Calculations on AuRh₃Sc₄ [P4/mmm, tetragonal] with r²SCAN yield a shear modulus of 53.4 GPa, a Young's modulus of 142 GPa, a Poisson ratio of 0.33, a density of 8.24 g/cm³, a hydrostatic bulk modulus of 139 GPa and a universal anisotropy index of 0.05.